crystal; symmetry; case; theory; surface energy [J/m²]
LaPd5; #191; (21-31) slab; r2SCAN meta-GGA; 1.47
RuO2; Pa-3; (100) surface; r2SCAN meta-GGA; 1.75